Computed values

## Cr2HfN4Zr (space group Cmmm, #65)
SCAN results
remark: another spin order may be lower
net magnetic moment per f.u.: 5.86 μB

## Mg3TeF4 (space group P-4m2)
r2SCAN+rVV10 results
total magnetic moment: 0.00 μB per formula unit